According to DFT (r2SCAN), MnCo3 in No. 225 has an ωp of 6.16 eV, an RMS Fermi velocity of 4.98 ×10⁵ m/s, a product of electrical resistivity ρ and carrier mean free path λ of 8.37 ×10⁻¹⁶ Ω m² and a spin polarization P of the electric current of 67 %.
At the hybrid DFT (HSE06) level, a (1 0 0) slab of lammerite (copper arsenate) (Cu-terminated, with half a layer of O and O beneath, from the bulk band edges) shows a surface ionization energy of 7.5 eV.
According to SevenNet-l3i5 (machine-learned potential), LaTeF in No. 129 has an arithmetic mean of the Voigt and Reuss shear moduli of 26.37 GPa, an E_VRH of 69.85 GPa, an elastic constant C11 of 105.2 GPa, an elastic constant C12 of 64.43 GPa, an elastic constant C13 of 49.65 GPa and an elastic constant C33 of 75.62 GPa.
According to DFT (r2SCAN), MgIr in No. 65 has an imaginary part of the interband dielectric function at 3 eV of 12 and an imaginary part of the interband dielectric function at 5 eV of 8.4.